{"compound": "L12 Au3Ag (111)", "system": "t_film = 7.0 Å", "method": "r²SCAN", "theoretical VBM–CBM gap [eV]": 0.00}
{"compound": "Ga4As3P", "space_group": "P-43m, cubic", "method": "LDA", "hole effective mass m_h* harmonically averaged over directions [m₀]": 0.106, "formation energy referenced to the F-43m phases of GaAs and GaP [meV/atom]": 4.877}
{"compound": "BaSbO3", "space_group": "C2/m, monoclinic", "method": "r²SCAN", "volumetric mass density [g cm⁻³]": 6.56, "decomposition energy (negative if stable) [meV/atom]": 62, "E_coh [eV/atom]": 4.83}
{"compound": "NbMo intermetallic", "space_group": "Cmmm, orthorhombic", "system": "at a (100) biaxial strain of -1.5%", "method": "PBEsol", "length of lattice vector a [Å]": 3.230, "lattice parameter b [Å]": 4.478, "c [Å]": 4.414}
{"compound": "cadmium phosphide CdP4", "space_group": "P21/c, monoclinic", "system": "temperature: 300", "method": "Boltzmann equation in PET-MAD, on a structure that the potential relaxed and DFT didn't", "mean LTC at 300 K (phonon Boltzmann equation, machine-learned force field) [W m-1 K-1]": 1.09, "largest principal value of the lattice thermal conductivity tensor at 300 K (machine learning interatomic potential, phonon BTE) [W m-1 K-1]": 1.34, "lattice contribution to the thermal conductivity at 300 K, minimized over direction (Boltzmann equation, ML interatomic potential) [W m-1 K-1]": 0.75, "ratio of κ_L along the most conductive direction to that along the least conductive at 300 K (Boltzmann transport, ML interatomic potential)": 1.77, "isotopically pure mean κ_L at 300 K (MLIP, BTE) [W m-1 K-1]": 1.10, "average phonon broadening relative to mode frequency at 300 K from the BTE with a machine-learning force field [%]": 3.9}
{"compound": "potassium sodium chloride K7Na3Cl10", "space_group": "Cmmm, orthorhombic", "method": "PBEsol", "atomic volume [Å3/atom]": 28.2}
{"compound": "lithium calcium gold phosphide LiCaAu2P2", "space_group": "P-3m1, trigonal", "method": "r²SCAN", "atomic volume [Å3/atom]": 19.3}
{"compound": "Na11Bi4 intermetallic", "space_group": "P-43m, cubic", "method": "r²SCAN", "atomic volume [Å3/atom]": 29.7}